| formula | symmetry | method | remark | formation energy per atom [eV/atom] |
|---|---|---|---|---|
| C2CdTlZr4 | P-6m2 | LDA | doubtful: it includes the strain energy of another functional's geometry | -0.67 |
| PdPt3Si4 | Pm | r²SCAN | - | -0.65 |
| CSi3Sn | Cm | r²SCAN | - | 0.31 |
| ZrTaSnS6 | Cm | HSE06 | doubtful: it includes the strain energy of another functional's geometry | -1.05 |
| BaSn | P6_3/mmc | mBEEF | - | -0.59 |
| MnNb2W | Fm-3m | r²SCAN | - | 0.05 |
| GaRu2W | P4/mmm | optB86b-vdW | - | -0.18 |
| Ba3CdPb2Sr2Te8 | C2/m | PBEsol | - | -1.16 |